{"compound": "Zn3In2S6", "space_group": "P3m1", "method": "r2SCAN+rVV10", "relative change in cell parameter a (%) for a relative volume change of 1%": 0.31, "per cent change in c-axis length for a unit-cell volume change of 1 per cent": 0.38}
{"compound": "ZrCo6Ge6", "space_group": "P6/mmm", "method": "r²SCAN", "relative change in cell parameter a (%) for a relative volume change of 1%": 0.39, "per cent change in c-axis length for a unit-cell volume change of 1 per cent": 0.22}
{"compound": "SrZn2As2", "space_group": "P-3m1", "method": "r²SCAN", "relative change in cell parameter a (%) for a relative volume change of 1%": 0.32, "per cent change in c-axis length for a unit-cell volume change of 1 per cent": 0.36}
{"compound": "CrB-type VB", "method": "r²SCAN", "relative change in cell parameter a (%) for a relative volume change of 1%": 0.37, "axial strain εb (%) at a volume strain of 1%": 0.32, "per cent change in c-axis length for a unit-cell volume change of 1 per cent": 0.31}
{"compound": "2H-NbS2", "space_group": "P63/mmc", "method": "r2SCAN+rVV10", "relative change in cell parameter a (%) for a relative volume change of 1%": 0.11, "per cent change in c-axis length for a unit-cell volume change of 1 per cent": 0.77}
{"compound": "Y2WO6", "space_group": "P2/c", "method": "r²SCAN", "relative change in cell parameter a (%) for a relative volume change of 1%": 0.37, "axial strain εb (%) at a volume strain of 1%": 0.27, "per cent change in c-axis length for a unit-cell volume change of 1 per cent": 0.32}
{"compound": "AgCoS2", "space_group": "R-3m", "method": "r²SCAN", "relative change in cell parameter a (%) for a relative volume change of 1%": 0.41, "per cent change in c-axis length for a unit-cell volume change of 1 per cent": 0.19}
{"compound": "α-NbO2", "method": "r²SCAN", "relative change in cell parameter a (%) for a relative volume change of 1%": 0.36, "per cent change in c-axis length for a unit-cell volume change of 1 per cent": 0.28}
{"compound": "Ho3Ag4Sn4", "space_group": "Immm", "method": "r²SCAN", "relative change in cell parameter a (%) for a relative volume change of 1%": 0.30, "axial strain εb (%) at a volume strain of 1%": 0.36, "per cent change in c-axis length for a unit-cell volume change of 1 per cent": 0.34}